Task: estimate the DFT (r2SCAN) result for a (11-20) slab of Al2PtBa in No. 160 (10.9 Å slab).
Answer: mean distance to the nearest neighbour 2.697 Å, distance between the film's outermost nuclei 10.04 Å and shortest distance between two atoms 2.452 Å